First-principles data

According to r²SCAN+U, MgCoGaO4 [No. 91] has a V/N of 9.6 A^3/atom. At the r2SCAN level, Hf3SiN [No. 63] shows a V/N of 15.8 A^3/atom. According to r²SCAN+rVV10, Pb2AsS [R-3m] has a V/N of 25.9 A^3/atom. According to r2SCAN, ordered RbMg0.5Cd0.5F3 [No. 225] has a V/N of 15.1 A^3/atom.